{"compound": "WMo₂Se₆", "space_group": "#187", "system": "biaxial ε_∥ = -1.5%, (0001) plane", "method": "DD-r2SCANH", "calculated band gap [eV]": 1.59}
{"compound": "Ni₂Te₃", "space_group": "#166", "method": "HSE06", "calculated band gap [eV]": 0.00}